Calculated properties

[r2SCAN+U] O28Si8Ti7V in C2, no. 5: unit cell volume = 969.8 Å³, number of formula units Z = 2
[vdW-DF3-opt2] AsCa4NTe in Cmcm, no. 63: cell volume = 678.4 Å³, number of formula units Z = 4
[r2SCAN+D3(BJ)] Ba2Ga3Al4Si in P-4m2: volume of the unit cell = 220.7 Å³, number of atoms in the cell = 10, volume per atom = 22.07 Å³
[GFN1-xTB (tight binding)] InGa2BN4 in P3m1: unit cell volume (Z = 1) = 95.96 Å³
[hybrid DFT (HSE06)] AlCo in Pnma, no. 62: unit cell volume (8 atoms) = 92.33 Å³, volume per atom = 11.54 Å³
[DFT (r2SCAN)] AlAs2NaZn in P3m1, no. 156: cell volume V (5 atoms) = 106.6 Å³, volume per atom = 21.32 Å³
[DFT (r2SCAN)] LuO4Ta in C2/m, no. 12: unit-cell volume (24 atoms) = 353.5 Å³
[DFT (r2SCAN)] CaCd4Se4Te in Cm, no. 8: conventional cell volume (Z = 2) = 495.4 Å³
[MACE-MPA-0 (machine-learned potential)] Nb3W5 in P4/mmm, no. 123: unit cell volume = 134.1 Å³, number of formula units Z = 1
[SG4] Mg5TaZr3 in Imm2, no. 44: unit cell volume (18 atoms) = 389.0 Å³
[DFT (r2SCAN)] Fe3Ga2 in R-3m, no. 166: unit cell volume (hexagonal axes) = 411.0 Å³, number of formula units Z = 6, volume per atom = 13.70 Å³
[HISS+SOC] HNSr2 in P-3m1, no. 164: volume of the conventional unit cell = 78.31 Å³, number of atoms in the cell = 4, volume per atom = 19.58 Å³
[DFT (r2SCAN)] MnSi2Ti in Pbam, no. 55: unit cell volume (Z = 12) = 632.2 Å³, volume per atom = 13.17 Å³
[DFT (r2SCAN)] BaO6TeTi in P-31c, no. 163: cell volume (18 atoms) = 272.5 Å³
[MS1] AgNiRu2 in P4mm, no. 99: unit cell volume = 54.42 Å³, number of formula units Z = 1
[r2SCAN+rVV10] beta-AsBiO4: unit-cell volume = 300.7 Å³, number of formula units Z = 4
[optB86b-vdW] N2SiZn in P-6m2, no. 187: unit-cell volume (Z = 1) = 46.78 Å³, volume per atom = 11.69 Å³
[DFT (PBE)] SrNdTi2O6 in Pmn21: cell volume V (Z = 2) = 243.4 Å³, volume per atom = 12.17 Å³
[DFT (PBEsol)] CoIr3Nb2 in C2/m, no. 12: conventional cell volume = 178.0 Å³, number of formula units Z = 2
[DFT (PBEsol)] Sb2SnTe4 in I-4m2, no. 119: unit cell volume (14 atoms) = 452.5 Å³
[vdW-DF3-opt1] Al5IrPt4 in P4/mmm, no. 123: volume of the unit cell = 142.5 Å³, number of formula units Z = 1
[DFT (r2SCAN)] Cl2La2OPb2S3 in Pm, no. 6: conventional cell volume (10 atoms) = 305.5 Å³
[rVV10] Te4VZr in P2/m, no. 10: cell volume V (6 atoms) = 173.5 Å³, volume per atom = 28.92 Å³
[SG4] Sb4Te3 in R-3m, no. 166: cell volume V (hexagonal axes) = 636.4 Å³, number of atoms in the cell = 21